Computed values

DFT-r2SCAN run on PdMoTi4 [P4/mmm] finished: main component V_zz of the EFG tensor at Mo = 2.85 ×10²¹ V/m², asymmetry parameter of the electric field gradient at Mo = 0.00, magnitude of the Mo quadrupole coupling constant = 1.52 MHz, highest zero-field quadrupole resonance frequency of the Mo nuclei = 0.455 MHz, main component V_zz of the EFG tensor at Pd = -8.64 ×10²¹ V/m², asymmetry parameter of the electric field gradient at Pd = 0.00
DFT-r2SCAN run on TaGeSi [P4/nmm] finished: main component V_zz of the EFG tensor at Ta = -14.8 ×10²¹ V/m², asymmetry parameter of the electric field gradient at Ta = 0.00, magnitude of the Ta quadrupole coupling constant = 1138 MHz, highest zero-field quadrupole resonance frequency of the Ta nuclei = 244 MHz, main component V_zz of the EFG tensor at Ge = -3.50 ×10²¹ V/m², asymmetry parameter of the electric field gradient at Ge = 0.00
r²SCAN+rVV10 run on Tl3ICl2 [Immm] finished: main component V_zz of the EFG tensor at I = 3.52 ×10²¹ V/m², asymmetry parameter of the electric field gradient at I = 0.69, magnitude of the I quadrupole coupling constant = 58.6 MHz, highest zero-field quadrupole resonance frequency of the I nuclei = 16.3 MHz, main component V_zz of the EFG tensor at Cl = 0.57 ×10²¹ V/m², asymmetry parameter of the electric field gradient at Cl = 0.74
DFT-r2SCAN run on Cu2Pt8Hf [C2/m] finished: main component V_zz of the EFG tensor at Cu = 0.95 ×10²¹ V/m², asymmetry parameter of the electric field gradient at Cu = 0.80